DFT results

| compound | space group | theory | hole effective mass (harmonic mean over directions) [m_0] |
|---|---|---|---|
| NaCa2SbO | P4/mmm | mBJ | 0.245 |